Crystal & Space group & Case & Theory & Remark & Result \\
\hline
Cu3PS4 & Pmn21 & - & r2SCAN meta-GGA & - & m$_{e}$* along a 0.43 m_e; electron mass parallel to the c-axis 1.0 m_e; electron effective mass along the b axis 3.8 m_e \\
Cs3TlW2S8 & P-3m1 & - & r2SCAN+rVV10 shifted to the HSE06 gap & - & refractive index at 589 nm (E ⊥ c) 2.60; refractive index for 589 nm light polarised parallel to the c-axis 2.54 \\
FePtCu & Imm2 & up-up-down spin configuration & MS-PBEl & - & magnetic moment 0.38 μB per atom \\
Sr2PI & R-3m & - & r2SCAN meta-GGA & - & formation enthalpy -1.74 eV atom⁻¹ \\
K$_{2}$NaH$_{2}$IO$_{6}$·4H$_{2}$O & P$\bar{1}$ & - & r2SCAN+rVV10 & - & absolute value of eQV_zz/h at the iodine nucleus 138 MHz; position of the highest-frequency peak in the iodine NQR spectrum 36.9 MHz \\
La$_{3}$NiIn & C2/m & - & r2SCAN meta-GGA & - & absolute value of eQV_zz/h at the indium nucleus 137 MHz; position of the highest-frequency peak in the indium NQR spectrum 21.4 MHz \\
C$_{34}$H$_{28}$Cl$_{4}$Cu$_{2}$N$_{2}$O$_{8}$ & P$\bar{1}$ & - & r2SCAN+rVV10 & - & absolute value of eQV_zz/h at the copper nucleus 94.1 MHz; position of the highest-frequency peak in the copper NQR spectrum 47.0 MHz \\
KCuPtS3 & C2/m & - & HSE06 hybrid DFT & - & theoretical direct band gap 2.12 eV; theoretical fundamental gap including spin–orbit effects 1.79 eV \\
Sc$_{6}$Ni$_{5}$Cu & Cmmm & - & r2SCAN meta-GGA & - & elastic constant C$_{44}$ 49.7 GPa; elastic constant C$_{55}$ 49.6 GPa; elastic constant C$_{66}$ 44.5 GPa \\
BaGa$_{2}$Sn$_{3}$ & P6/mmm & - & r2SCAN meta-GGA & - & L* value 90; CIELAB a* 0.00; CIE b* 3; chroma in the CIE L*a*b* colour space 3 \\
DyRhGe & Pnma & - & r2SCAN meta-GGA & metallic, and in good metals electrons carry most of the heat & Pugh's ratio B/G 2.19; longitudinal sound velocity v$_{L}$ 4.55 km/s; transverse wave speed c$_{T}$ 2.42 km/s; mean acoustic wave velocity 2.71 km/s; Debye temperature θ$_{D}$ 304 K; κ$_{min}$ 0.75 W/mK \\
HgVO3 & P-1 & - & r2SCAN+rVV10 & - & formation enthalpy -1.91 eV atom⁻¹ \\
LaMg$_{7}$Zn$_{5}$ & Imm2 & - & r2SCAN meta-GGA & - & reflectance at a wavelength of 450 nm 72 %; reflectance at a wavelength of 550 nm 77 %; reflectance at a wavelength of 633 nm 77 %; reflectance at a wavelength of 650 nm 77 % \\
clinopyroxene CaZnGe$_{2}$O$_{6}$ & C2/c & calcium vacancy & r2SCAN with HSE06 band edges & further charges may be stable & charge-state transition level (-1/-2) referenced to the VBM 1.52 eV; charge-state transition level (-1/-2) under the CBM 2.98 eV \\
MAX-phase Nb$_{2}$GeC & - & - & DFT (PBEsol) & - & lowest zone-centre optic mode frequency (negative when imaginary) 101.9 1/cm \\
Hf$_{2}$IrAg & P4/mmm & - & MACE-MPA-0 (machine-learned potential) & - & C44 58.56 GPa; Voigt-Reuss-Hill Poisson ratio ν$_{VRH}$ 0.407; v$_{L}$ (polycrystal) 3.612 km/s; speed of sound (shear waves, polycrystal) 1.431 km/s; Debye temperature from elastic wave velocities 182.5 K \\
ordered Hf$_{0.5}$Ti$_{0.5}$O$_{2}$ & P$\bar{1}$ & niobium at the hafnium position & r2SCAN with HSE06 band edges & - & number of singly occupied orbitals in the +1 charge state 0.00; number of singly occupied orbitals in the 0 charge state 1; number of singly occupied orbitals in the -1 charge state 2 \\
Ag$_{2}$IrF$_{8}$ & C2/m & - & r2SCAN+rVV10 & - & Drude plasma frequency 1.20 eV; RMS Fermi velocity 1.27 ×10⁵ m/s; ρ$_{0}$ × λ 55.3 ×10⁻¹⁶ Ω m²; minimum plasma frequency 0.39 eV; maximum Drude plasma frequency 1.83 eV; ρλ along the most favorable axis 24.7 ×10⁻¹⁶ Ω m² \\
monoclinic ZrO2 & P21/c & Cl on O's site next to Hf on Zr's site & HSE06 hybrid DFT & - & charge-state transition level (+1/0) referenced to the VBM 4.85 eV; charge-state transition level (+1/0) under the CBM 0.35 eV; charge-state transition level (0/-1) referenced to the VBM 5.10 eV; charge-state transition level (0/-1) under the CBM 0.10 eV \\
ordered Sn$_{0.5}$Ge$_{0.5}$Te & - & 2D slab, 180°-twisted bilayer with Sn directly above non-interfacial Te & HSE06 hybrid DFT & - & theoretical electronic band gap 0.00 eV \\
ScTa$_{3}$O$_{6}$ & P6$_{3}$/mcm & - & Boltzmann equation in the hybrid HSE06 & - & relative weight of the Wigner coherence term in κ$_{lat}$ at 300 K (BTE with the HSE06 hybrid functional) 0.77 %; max-to-min anisotropy ratio of the phonon thermal conductivity at 300 K from HSE06 BTE calculations 5.14; lattice contribution to the thermal conductivity at 300 K, minimized over direction (Boltzmann equation, HSE06 hybrid functional) 9.92 W/mK; mean relative phonon linewidth at 300 K (BTE, HSE06) 0.64 %; average lattice thermal conductivity at 300 K (HSE06) 37.3 W/mK \\
La2ONBr & C2/m & - & r2SCAN meta-GGA & - & effective electron mass at 2° to the c direction 0.88 m_e; electron effective mass along the b axis 1.5 m_e; m$_{e}$* (2° from a*) 6.0 m_e \\
LaPdMnGe$_{2}$ & I$\bar{4}$m2 & - & r2SCAN meta-GGA & - & near-Fermi-level density of states (DOS, window half-width ≈ 0.4 eV) 0.352 states/eV per atom; degree of spin polarisation around E$_{F}$ 6.42 %; maximum spin magnetic moment on a single atom 3.985 Bohr magnetons \\
Hf$_{2}$NbC$_{3}$ & P$\bar{3}$m1 & - & r2SCAN meta-GGA & - & imaginary part of the dielectric constant due to interband transitions at 0.5 eV 58; imaginary part of the dielectric constant due to interband transitions at 0.75 eV 28; imaginary part of the dielectric constant due to interband transitions at 1 eV 14; imaginary part of the dielectric constant due to interband transitions at 1.25 eV 9.9; imaginary part of the dielectric constant due to interband transitions at 1.5 eV 8.3; imaginary part of the dielectric constant due to interband transitions at 2 eV 7.6 \\
GeTe2 & Fdd2 & - & r2SCAN+rVV10 & - & elastic constant C$_{11}$ 32.8 GPa; elastic constant C$_{12}$ 9.1 GPa; elastic constant C$_{13}$ 12.3 GPa; elastic constant C$_{22}$ 42.8 GPa; elastic constant C$_{23}$ 8.6 GPa; elastic constant C$_{33}$ 26.6 GPa \\
Mn3Fe2Co2 & Fmmm & +2.4% uniaxial strain along [001] & r2SCAN meta-GGA & - & a 2.939 Å; lattice parameter b 4.195 Å; length of lattice vector c 29.41 Å; ρ 7.225 g/cm3; mean nearest-neighbour distance 2.480 Å; smallest first-neighbour distance of cobalt 2.434 Å \\
Ti3VRu2 & P4/mmm & - & r2SCAN meta-GGA & - & absolute value of eQV_zz/h at the ruthenium nucleus 25.5 MHz; position of the highest-frequency peak in the ruthenium NQR spectrum 7.64 MHz \\
TaMnAl$_{2}$ & P4/mmm & - & PBEsol+SOC & - & near-Fermi-level density of states (DOS, window half-width ≈ 0.2 eV) 0.528 states/eV per atom; maximum spin magnetic moment on a single atom 2.062 Bohr magnetons; maximum absolute local orbital moment 0.043 Bohr magnetons \\
D0a Cu$_{3}$Al(001)/tetragonal NbAs(101) stack & - & - & r2SCAN+rVV10 & - & W$_{sep}$ 2.44 J m⁻²; shortest nearest-neighbour distance across the interface 2.25 Å; work function of Cu$_{3}$Al minus that of NbAs 0.31 eV \\
HfTa$_{2}$ & P6$_{3}$/mmc & - & PBEsol + spin-orbit coupling & - & TCR at 300 K 0.35 % per K; specific electrical resistance at 77 K 20 μΩ cm; 300 K resistivity of a 8 nm line along the most conductive of the three axes 99 μΩ cm; current-weighted MFP at 300 K 1.5 nm; transport relaxation time τ$_{tr}$ (Drude model, 300 K) 5.6 fs; electron thermal conductivity k$_{e}$ at 300 K (WF law) 7.2 W/mK \\
V4WO9 & P-1 & - & r2SCAN+U & - & largest atom-resolved magnetic moment 1.51 Bohr magnetons; saturation magnetization 0.13 T; energy of the lowest non-ferromagnetic order relative to the ferromagnetic state -34 meV per magnetic atom \\
Pt2ThSe4 & P4/mnc & - & r2SCAN meta-GGA & - & ρ 9.34 g/cm3; energy relative to the most stable decomposition products 131 meV per atom; cohesive energy E$_{c}$ 4.88 eV atom⁻¹ \\